Simulation summary

Formula	Space group	Functional	Remark	Result
FeB-type YPt	Pnma, orthorhombic	DFT (PBEsol)	-	volume of the unit cell 171.4 Å³; number of atoms in the cell 8
orthorhombic Lu<sub>2</sub>TaNbO<sub>8</sub>	Immm, orthorhombic	DFT (r2SCAN)	-	volume of the unit cell 308.4 Å³; number of formula units Z 2
orthorhombic Rh<sub>2</sub>GaAs	Pmn2<sub>1</sub>, orthorhombic	DFT (r2SCAN)	-	volume of the unit cell (Z = 2) 120.9 Å³
tetragonal BaNi<sub>2</sub>P<sub>4</sub>	I4/mmm, tetragonal	r2SCAN+rVV10	-	volume of the unit cell (14 atoms) 243.2 Å³
monoclinic Fe<sub>5</sub>Co<sub>2</sub>	C2/m, monoclinic	EAM (force field)	-	volume of the unit cell 161.1 Å³; number of atoms in the cell 14; volume per atom 11.51 Å³
fcc ruthenium	-	MS2	-	volume of the unit cell (4 atoms) 53.06 Å³
Sr3OS2	P-3m1	SevenNet-0 (machine-learned potential)	-	volume of the unit cell 145.5 Å³; number of atoms in the cell 6
orthorhombic YZr<sub>5</sub>Zn<sub>6</sub>	Immm, orthorhombic	DFT (r2SCAN)	-	volume of the unit cell (Z = 2) 454.6 Å³
rhombohedral PbBi<sub>2</sub>S<sub>4</sub>	R-3m, rhombohedral	r2SCAN+rVV10+SOC	-	volume of the unit cell (hexagonal axes, 21 atoms) 546.7 Å³
hexagonal ZrPtP	P6<sub>3</sub>/mmc, hexagonal	DFT (r2SCAN)	-	volume of the unit cell 102.8 Å³; number of formula units Z 2
tetragonal TcFeAl	I4mm, tetragonal	DFT (r2SCAN)	-	volume of the unit cell (6 atoms) 78.60 Å³
trigonal CaTcF<sub>6</sub>	P312, trigonal	GAM	-	volume of the unit cell 123.2 Å³; number of formula units Z 1
trigonal Ga<sub>2</sub>AlSb<sub>3</sub>	P3m1, trigonal	PET-MAD-S 1.6+D3(BJ) (machine-learned potential)	-	volume of the unit cell (Z = 1) 171.8 Å³
orthorhombic CdSnZn<sub>2</sub>O<sub>4</sub>	Pmm2, orthorhombic	DFT (PBEsol)	-	volume of the unit cell (8 atoms) 126.9 Å³; volume per atom 15.86 Å³
monoclinic PbZr<sub>3</sub>O<sub>7</sub>	P2<sub>1</sub>/m, monoclinic	DFT (PBEsol)	-	volume of the unit cell (Z = 2) 322.8 Å³
orthorhombic KO<sub>3</sub>Cl	Pnma, orthorhombic	PET-MAD-S 1.6 (machine-learned potential)	-	volume of the unit cell (Z = 4) 342.7 Å³; volume per atom 17.14 Å³
Sn2TeSe2	Immm	r2SCAN+rVV10	-	volume of the unit cell (10 atoms) 289.0 Å³
cubic SrPbFeNbO<sub>6</sub>	F-43m, cubic	PET-OMat-S (machine-learned potential)	not the ground state	volume of the unit cell (40 atoms) 506.2 Å³
trigonal ScGeBi<sub>3</sub>S<sub>7</sub>	P3m1, trigonal	rev-vdW-DF2	-	volume of the unit cell 288.6 Å³; number of formula units Z 1
tetragonal ordered HfCuSn<sub>0.5</sub>Si<sub>0.5</sub>As	P-4m2, tetragonal	DFT (PBEsol)	-	volume of the unit cell (8 atoms) 132.3 Å³
cubic Rb<sub>2</sub>GeBr<sub>6</sub>	Fm-3m, cubic	r2SCAN+rVV10	-	volume of the unit cell 1120 Å³; number of atoms in the cell 36
orthorhombic La<sub>3</sub>Zn<sub>8</sub>	Immm, orthorhombic	DFT (r2SCAN)	-	volume of the unit cell 477.6 Å³; number of formula units Z 2
α-cesium tin iodide	-	hybrid DFT (HSE06)	-	volume of the unit cell (Z = 1) 245.3 Å³; volume per atom 49.07 Å³
anatase TiO2	I41/amd	DFT (PBEsol)	-	volume of the unit cell (12 atoms) 136.2 Å³